Simulation summary

Formula & Symmetry & Method & Remark & Result \\
\hline
Bi₂Sc₄AsSe & P2/m, No. 10 & r2SCAN & - & Vzz(As) -1.07 ×10²¹ V/m²; electric field gradient asymmetry η at the arsenic nucleus 0.42; abs(CQ) for As 8.03 MHz; highest-frequency As NQR line 4.13 MHz; Vzz(Se) -2.67 ×10²¹ V/m²; electric field gradient asymmetry η at the selenium nucleus 0.40 \\
FeNb₃ & Pm-3n, No. 223 & r2SCAN & - & interband imaginary permittivity ε″ at 0.5 eV 122; interband imaginary permittivity ε″ at 0.75 eV 102; interband imaginary permittivity ε″ at 1 eV 81; interband imaginary permittivity ε″ at 1.25 eV 67; interband imaginary permittivity ε″ at 1.5 eV 59; interband imaginary permittivity ε″ at 2 eV 31 \\
VNb₄Ta₅ & P4/mmm, No. 123 & r2SCAN & - & shortest Ta–V bond length 2.79 Å; shortest Ta–Nb bond length 2.85 Å \\
MoSc₆As₂ & P-62m, No. 189 & PBEsol & without LO-TO splitting & highest phonon wavenumber at q = 0 (without LO–TO splitting) 291 cm-1 \\